Calculated properties

r2SCAN gives Fe$_{5}$IrSi$_{2}$ [#115] an EFG V$_{zz}$ (Si) of 0.49 ×10²¹ V/m².
r2SCAN gives Sc$_{2}$Zr$_{2}$Co$_{2}$In$_{5}$ [#10] a Co–Co nearest-neighbor distance of 2.59 Å, a closest Sc–Co contact distance of 2.62 Å, a closest Zr–Co contact distance of 2.66 Å, a closest Co–In contact distance of 2.79 Å and an In–In nearest-neighbor distance of 2.97 Å.